DFT results

At the r2SCAN + SOC level, holes in monoclinic Ba2Ca(BO3)2 (space group C2/m, no. 12) shows a maximum PF/τ at 300 K of 14 ×10¹⁰ W/(m K² s), a maximum PF/τ at 600 K of 26 ×10¹⁰ W/(m K² s) and a maximum PF/τ at 900 K of 28 ×10¹⁰ W/(m K² s).
According to r2SCAN + SOC, holes in tetragonal MgHfN2 (space group I41/amd, no. 141) has a peak τ-scaled power factor σS²/τ at 300 K under the constraint abs(S) ≥ 100 μV K⁻¹ of 6.1 ×10¹⁰ W/(m K² s) and a peak τ-scaled power factor σS²/τ at 600 K under the constraint abs(S) ≥ 100 μV K⁻¹ of 27 ×10¹⁰ W/(m K² s).
At the r2SCAN + SOC level, holes in monoclinic Hf2ZrSe6 (space group C2/m, no. 12) (remark: The undoped crystal's own electrons and holes change the coefficient by 10 μV/K or more up to 10¹⁸ per cm³ at 600 K and up to 10¹⁹ at 900 K, and the second set's often at heavier doping and lower temperature too. Those values hang on the gap, and on giving electrons and holes the same relaxation time. r2SCAN usually makes a gap too narrow. HSE06 gives these bands a gap of 0.77 eV) shows a maximum PF/τ at 300 K of 6.4 ×10¹⁰ W/(m K² s), a maximum PF/τ at 600 K of 20 ×10¹⁰ W/(m K² s) and a maximum PF/τ at 900 K of 34 ×10¹⁰ W/(m K² s).
At the r2SCAN + SOC level, conduction electrons in monoclinic Hg2As3Br (space group C2/c, no. 15) shows a maximum PF/τ at 300 K of 9.2 ×10¹⁰ W/(m K² s), a maximum PF/τ at 600 K of 25 ×10¹⁰ W/(m K² s) and a maximum PF/τ at 900 K of 40 ×10¹⁰ W/(m K² s).
At the HSE06 + SOC level, holes in herzenbergite (SnS) shows a maximum PF/τ at 300 K of 9.3 ×10¹⁰ W/(m K² s), a maximum PF/τ at 600 K of 22 ×10¹⁰ W/(m K² s) and a maximum PF/τ at 900 K of 38 ×10¹⁰ W/(m K² s).
According to HSE06 + SOC, holes in CsHSi2O5 (space group Pnma) (remark: The holes are so heavy that they may hop rather than move in bands, which the calculation assumes) has a maximum PF/τ at 300 K of 8.3 ×10¹⁰ W/(m K² s).
According to r2SCAN + SOC, holes in tetragonal Tb2MgGe2 (space group P4/mbm, no. 127) (remark: The undoped crystal's own electrons and holes change the coefficient by 10 μV/K or more up to 10²¹ per cm³ at 300 K, up to 10²¹ at 600 K and up to 10²¹ at 900 K, and the second set's often at heavier doping and lower temperature too. Those values hang on the overlap, and on giving electrons and holes the same relaxation time. r2SCAN can close a real gap. In the DFT code and without spin-orbit coupling, HSE06 gives these bands no gap) has a maximum PF/τ at 300 K of 0.11 ×10¹⁰ W/(m K² s), a maximum PF/τ at 600 K of 0.28 ×10¹⁰ W/(m K² s) and a maximum PF/τ at 900 K of 0.59 ×10¹⁰ W/(m K² s).
At the r2SCAN + SOC level, conduction electrons in orthorhombic La3BiO7 (space group Cmcm, no. 63) shows a maximum PF/τ at 300 K of 3.6 ×10¹⁰ W/(m K² s), a maximum PF/τ at 600 K of 9.2 ×10¹⁰ W/(m K² s) and a maximum PF/τ at 900 K of 15 ×10¹⁰ W/(m K² s).
According to HSE06 + SOC, holes in monoclinic Ca2ZnAsN (space group P21/m, no. 11) has a maximum PF/τ at 300 K of 6.1 ×10¹⁰ W/(m K² s), a maximum PF/τ at 600 K of 20 ×10¹⁰ W/(m K² s) and a maximum PF/τ at 900 K of 35 ×10¹⁰ W/(m K² s).
At the HSE06 + SOC level, conduction electrons in cubic Mg6HfS8 (space group Fm-3m, no. 225) shows a maximum PF/τ at 300 K of 25 ×10¹⁰ W/(m K² s), a maximum PF/τ at 600 K of 46 ×10¹⁰ W/(m K² s) and a maximum PF/τ at 900 K of 61 ×10¹⁰ W/(m K² s).
According to HSE06 + SOC, conduction electrons in tetragonal YBiV2O8 (space group I-4m2, no. 119) has a maximum PF/τ at 300 K of 12 ×10¹⁰ W/(m K² s), a maximum PF/τ at 600 K of 22 ×10¹⁰ W/(m K² s) and a maximum PF/τ at 900 K of 26 ×10¹⁰ W/(m K² s).
At the r2SCAN + SOC level, holes in monoclinic BaPt2P3 (space group P21/c, no. 14) (remark: The undoped crystal's own electrons and holes change the coefficient by 10 μV/K or more up to 10¹⁸ per cm³ at 300 K, up to 10²⁰ at 600 K and up to 10²⁰ at 900 K, and the second set's often at heavier doping and lower temperature too. Those values hang on the gap, and on giving electrons and holes the same relaxation time. r2SCAN usually makes a gap too narrow. HSE06 gives these bands a gap of 0.46 eV) shows a maximum PF/τ at 300 K of 10 ×10¹⁰ W/(m K² s), a maximum PF/τ at 600 K of 24 ×10¹⁰ W/(m K² s) and a maximum PF/τ at 900 K of 29 ×10¹⁰ W/(m K² s).